* ordered Ge0.875Si0.125 in Cm: vdW-DF3-opt1 unit cell volume 359.9 Å³, number of atoms in the cell 16
* MoFe2Pt in I-4m2: GGA-PBEsol (remark: doubtful) volume of the conventional unit cell 103.0 Å³, number of formula units Z 2
* zinc-blende SnGe: GGA-PBE unit-cell volume 240.2 Å³, number of formula units Z 4
* MgCoSnO4 in Pnma: PBE+U volume of the unit cell 340.2 Å³, number of formula units Z 4, volume per atom 12.15 Å³
* neodymium zirconate in Fd-3m: PBE+D3 cell volume (88 atoms) 1226 Å³
* V2RuOs in Fm-3m: r2SCAN meta-GGA volume of the conventional unit cell 216.8 Å³, number of formula units Z 4, volume per atom 13.55 Å³
* AlB2N2P in P3m1: r2SCAN meta-GGA volume of the unit cell 113.6 Å³, number of atoms in the cell 12, volume per atom 9.470 Å³
* PbIn2O5 in Cmcm: HSE06 hybrid DFT cell volume V (Z = 4) 473.3 Å³, volume per atom 14.79 Å³